crystal; space group; theory; result
NiPtTe4; P2/m; r2SCAN+rVV10; "elastic constant C11 54.4 GPa; elastic constant C12 29.5 GPa; elastic constant C13 31.3 GPa; elastic constant C22 150 GPa; elastic constant C23 46.6 GPa; elastic constant C33 157 GPa"
Ba2Pt3Zn; Pmm2; DFT-r2SCAN; "elastic constant C44 22.8 GPa; elastic constant C55 21.1 GPa; elastic constant C66 24.3 GPa"